Compound & Symmetry & Case & Theory & Remark & Result \\
\hline
antiperovskite Sc3AlC & Pm-3m & - & HSE06+SOC & - & relaxation-time-normalized electrical conductivity of the undoped crystal at 300 K 22 ×10¹⁸ per Ω m s; relaxation-time-normalized electrical conductivity of the undoped crystal at 600 K 24 ×10¹⁸ per Ω m s; relaxation-time-normalized electrical conductivity of the undoped crystal at 900 K 27 ×10¹⁸ per Ω m s \\
FeGeO6Sb & P4_2nm & - & r2SCAN+U & - & average Bader charge of Fe 2.00 e; average Bader charge of Ge 2.58 e; average Bader charge of Sb 3.11 e; average Bader charge of O -1.28 e \\
TeO3 & Ama2 & - & r2SCAN+rVV10 & doubtful & hole effective mass (harmonic mean over directions) 2.407 m0 \\
CCrMn2(110) slab & Cmcm & thickness t = 5.1 Å & MACE-MPA-0 (machine-learned potential) & - & surface formation energy 3.06 J/m² \\
yttrium phosphate (YPO4) & P2_1/c & (010) slab, top layer a half-occupied layer of O, then O & r2SCAN & - & shift of the outer O atoms toward the vacuum, relative to the slab midplane -0.17 Å \\
NdTb3S6 & P21/m & - & r2SCAN & - & shortest Tb–S distance 2.67 Å; shortest Nd–S distance 2.90 Å \\
Cd2MgSSe2 & Cmc2_1 & electron trapped by its own lattice distortion & r2SCAN+rVV10 & no self-trapped carrier was found & self-trapping energy 0.00 eV \\
In2Ge3N4 & P-3m1 & - & r2SCAN & - & formation energy 0.44 eV per atom \\
HfMn3Ga8 & P3m1 & at 1.5 GPa & SevenNet-l3i5 (machine-learned potential) & - & cell volume per atom 16.1 A^3/atom \\
C30H24Cl6N4O8Zn2 & P-1 & - & r2SCAN+rVV10 & - & average volume of nitrogen atoms by Bader partitioning 12.1 Å3; average volume of hydrogen atoms by Bader partitioning 6.2 Å3; average volume of zinc atoms by Bader partitioning 10.2 Å3; average volume of carbon atoms by Bader partitioning 9.0 Å3; average volume of oxygen atoms by Bader partitioning 15.5 Å3; average volume of chlorine atoms by Bader partitioning 29.8 Å3 \\
Pt2AuAl & P4/mmm & - & r2SCAN & - & calculated band gap with SOC 0.00 eV \\
TiW & P4/nmm & - & r2SCAN & - & Drude plasma energy ħΩ_p 5.17 eV; r.m.s. Fermi speed 4.42 ×10⁵ m/s; resistivity–mean free path product (ρλ) 8.79 ×10⁻¹⁶ Ω m²; minimum plasma energy ħω_p 4.27 eV; plasma frequency along the direction where it is highest 5.56 eV; ρλ along the most favorable axis 7.72 ×10⁻¹⁶ Ω m² \\